Calculated properties

ordered LiBaP$_{0.5}$As$_{0.5}$ (space group P-6m2)
functional: GGA-PBEsol
remark: doubtful
mean high-frequency relative permittivity: 9.469
average lattice thermal conductivity at 300 K: 2.057 W/(m K)
in-plane (⊥ c) lattice thermal conductivity at 300 K: 2.176 W/(m K)
average κ$_{L}$ at 300 K (isotopically pure): 2.067 W/(m K)
static refractive index n(0) averaged over directions: 3.077

orthorhombic magnesium metasilicate perovskite, holes
functional: r²SCAN + spin-orbit coupling
Seebeck coefficient S at T = 600 K and doping concentration 1e+18 cm⁻³: 817 uV/K
Seebeck coefficient S at T = 600 K and doping concentration 1e+19 cm⁻³: 619 uV/K
Seebeck coefficient S at T = 600 K and doping concentration 1e+20 cm⁻³: 422 uV/K
Seebeck coefficient S at T = 600 K and doping concentration 1e+21 cm⁻³: 234 uV/K

MnAgLa$_{2}$Se$_{5}$ (space group Cmcm)
functional: r²SCAN
modulus of rigidity: 23.6 GPa
modulus of elasticity: 63.2 GPa
Poisson ratio: 0.34
mass density: 6.34 g/cm3
K: 66.0 GPa
A$_{U}$: 0.26

NiZnO$_{2}$ (space group R-3m)
functional: r²SCAN+U
volume: 9 A^3/atom

Mg3Ag2Ga (space group P4/mmm)
functional: r²SCAN
N(E$_{F}$): 0.27 per eV per atom

CuCd$_{2}$P$_{2}$O$_{8}$ (space group P-1), temperature: 300, mass of: Cd, mass: 24.3
functional: Boltzmann equation in the hybrid HSE06, with Cd's mass set to 24.3
remark: without scattering by spins
average lattice thermal conductivity at 300 K from the Boltzmann transport equation (HSE06, mass of one element changed): 5.95 W/(m K)
largest principal value of the HSE06 BTE lattice thermal conductivity tensor at 300 K after mass substitution on one element: 6.93 W/(m K)
smallest principal value of the HSE06 BTE lattice thermal conductivity tensor at 300 K with the mass of one element artificially altered: 4.56 W/(m K)
lattice thermal conductivity anisotropy ratio κ$_{max}$/κ$_{min}$ at 300 K (BTE, HSE06, one element's mass changed): 1.52
average isotopically pure lattice thermal conductivity at 300 K (BTE, HSE06, atomic mass of one element changed): 5.96 W/(m K)
a-axis lattice thermal conductivity at 300 K (BTE, HSE06, atomic mass of one element modified): 6.72 W/(m K)

LiTlFeBr4 (space group I-4)
functional: r²SCAN+U+rVV10 shifted to the HSE06 gap
absorption threshold for vertical transitions at α = 1 μm⁻¹: 3.81 eV
computed onset–gap separation (E$_{onset}$ − E$_{gap}$): 0.23 eV
absorption threshold for vertical transitions at α = 10 μm⁻¹: 4.78 eV
direct-transition absorption coefficient α(589 nm): 0.00 per μm
limiting efficiency of a 0.5-micrometre-thick solar cell based on the direct absorption spectrum: 0.3 %

BP (space group P63/mmc), -0.75% biaxial strain in the (0001) plane
functional: r²SCAN
effective mass of electrons: 0.43 m_e
measured: unstrained BP (zincblende, F-43m): electron mass = 0.67 m_e (300 K)

(110)-oriented Pt$_{2}$YMg surface (space group Fm-3m), thickness t = 9.4 Å
functional: mBEEF
remark: doubtful: it includes the strain energy of another functional's geometry
E$_{surf}$: 1.0 J/m²

(010)-oriented Sn$_{2}$Al$_{3}$Fe$_{3}$ surface (space group P-1)
functional: r²SCAN
E$_{vac}$ − E$_{F}$: 4.3 eV

HgK$_{2}$O$_{2}$ (space group I4/mmm)
functional: r²SCAN
ΔE(VB1–VB2): 0.00 eV

AuRb$_{2}$Cl (space group Cmcm), -1.2% [010] uniaxial strain
functional: TM
volume: 35 A^3/atom

Al$_{3}$NiMg$_{3}$Ge$_{2}$ (space group P-62m)
functional: r²SCAN
L*: 83
a*: 3
yellowness (b*): 4
C* value in CIELAB color space: 5

Ge2MoO7 (space group P21/c)
functional: r²SCAN+rVV10
computed energy gap: 1.1 eV

ZnHfRuO6 (space group Pnc2)
functional: r²SCAN
computed energy gap: 0.0 eV

ordered Cd$_{0.25}$Zn$_{0.75}$S$_{0.25}$Te$_{0.75}$ (space group R3m)
functional: r²SCAN
lowest zone-center optical phonon frequency (negative if imaginary): 49.85 1/cm

Ti$_{4}$CN$_{3}$ (space group R-3m)
functional: r²SCAN
avg. imaginary dielectric constant from band-to-band transitions (800–2500 nm): 16.3
mean absorption cross section per unit volume of a small sphere in water at wavelengths from 700 to 1350 nm: 5.7 μm² per μm³
mean absorption cross section per unit volume of a small sphere in water at wavelengths from 400 to 700 nm: 28.4 μm² per μm³

Hg$_{2}$CdMg$_{3}$S$_{6}$ (space group C2/m)
functional: HSE
lowest zone-center optical phonon frequency (negative if imaginary): 44.92 1/cm

AlRhSrSi$_{2}$ (space group I-4m2)
functional: r²SCAN
V$_{zz}$(Sr): -0.48 ×10²¹ V/m²
η$_{Q}$(Sr): 0.00
abs(C$_{Q}$) for Sr: 3.54 MHz
highest nuclear quadrupole resonance frequency of strontium: 0.589 MHz
V$_{zz}$(Al): -0.52 ×10²¹ V/m²
η$_{Q}$(Al): 0.00

ScPSe$_{2}$S$_{2}$ (space group P-1)
functional: r²SCAN+rVV10 shifted to the HSE06 gap
long-wavelength limit of the optical refractive index n$_{∞}$: 2.52
high-frequency relative permittivity: 6.33
index of refraction at 589 nm: 2.72
long-wavelength Δn: 0.276
birefringence at 589 nm: 0.354
absorption threshold for vertical transitions at α = 1 μm⁻¹: 2.43 eV

(021)-oriented BiLaO$_{4}$ surface (space group C2/c)
functional: r²SCAN
VBM depth below vacuum: 5.8 eV

Ti2CuZnGe2 (space group Pmn21)
functional: r²SCAN
bulk modulus B: 135 GPa

Ba$_{2}$GeAs$_{2}$ (space group P2$_{1}$/c)
functional: r²SCAN and r²SCAN+rVV10
highest LO frequency of the IR-active modes: 284 1/cm

GaAuHf$_{4}$N$_{2}$ (space group P-6m2)
functional: r²SCAN
bandwidth of hyperbolic dispersion: 0.00 eV
avg. Im ε$_{inter}$ for λ from 800 to 2500 nm: 35

BeNaH$_{3}$ (space group P2$_{1}$/c)
functional: r²SCAN
avg. Bader charge (Na): 0.87 e
avg. Bader charge (Be): 1.63 e
avg. Bader charge (H): -0.83 e

Pb$_{2}$Co$_{2}$Sr (space group I4/mmm)
functional: LDA
lowest zone-center optical phonon frequency (negative if imaginary): 53.40 1/cm

GaZnZr (space group P-6m2)
functional: r²SCAN
reflectance dip wavelength: 430 nm
dip reflectivity R$_{dip}$: 43 %

AgSnO(PO4) (space group C2/c, no. 15)
functional: r²SCAN
ω$_{max}$: 1108 1/cm
frequency of the highest longitudinal optical (LO) mode at the Γ point: 1108 1/cm
⟨ω$_{ph}$⟩: 422 1/cm
T$_{D}$ derived from the average phonon frequency: 809 K
maximum phonon gap: 130 1/cm
energy of zero-point lattice vibrations: 78.5 meV per atom

ordered In$_{1.25}$Ga$_{0.25}$Al$_{0.5}$NAs (space group Pm), at the lattice parameters of In$_{5}$GaAl$_{2}$N$_{4}$P$_{4}$
functional: GGA-PBEsol
N(E) within ~0.4 eV of E$_{F}$: 0.095 states/eV per atom

ordered Cd$_{0.8}$Mg$_{0.2}$S$_{0.6}$Te$_{0.4}$ (space group Cm)
functional: MACE-MPA-0 (machine-learned potential)
remark: without LO-TO splitting
highest phonon wavenumber at q = 0 (without LO–TO splitting): 301 1/cm

SrPdCuSb2 (space group P4/nmm)
functional: r²SCAN
unscreened Drude plasma energy: 3.99 eV
lowest unscreened intraband plasma energy over electric-field directions: 2.84 eV
lowest plasmon frequency: 13.38 eV
localised surface plasmon Q factor (−ε$_{1}$/ε$_{2}$) for 633 nm light: 0.00
fraction of incident sunlight absorbed by an opaque specimen: 47 %
daylight transmission at 10 nm thickness: 58 %

(110)-oriented Co$_{20}$V$_{3}$B$_{6}$ surface (space group Fm-3m), terminated by Co over 4 Co
functional: r²SCAN
E$_{vac}$ − E$_{F}$: 4.6 eV